Calculated properties

## rhombohedral InHg2AgSc4 (R-3m, no. 166)
SOGGA results
unit-cell volume (hexagonal axes): 494.2 Å³
number of atoms in the cell: 24

## rhombohedral CuK2Rb3P2 (R-3m, no. 166)
WC results
volume of the conventional unit cell (hexagonal axes): 723.3 Å³
number of formula units Z: 3
volume per atom: 30.14 Å³

## tetragonal PtMn3 (P-4m2, no. 115)
PBEsol results
unit-cell volume (Z = 1): 50.34 Å³
volume per atom: 12.58 Å³

## tetragonal MnCs3Cl5 (I4/mcm, no. 140)
r2SCAN+U+rVV10 results
unit-cell volume (Z = 4): 1216 Å³
volume per atom: 33.79 Å³

## rhombohedral rubidium hexafluorobromate(V) (R-3m, no. 166)
HSE06 results
volume of the conventional unit cell (hexagonal axes, 24 atoms): 416.6 Å³
volume per atom: 17.36 Å³

## monoclinic GaAlCu4S6 (Cm, no. 8)
r2SCAN+D4 results
unit cell volume: 430.0 Å³
number of formula units Z: 2

## monoclinic Sn2FeLa2 (C2/m, no. 12)
r2SCAN results
unit-cell volume (20 atoms): 555.8 Å³

## tetragonal NiPtMo2 (P4/mmm, no. 123)
r2SCAN results
unit-cell volume: 56.34 Å³
number of atoms in the cell: 4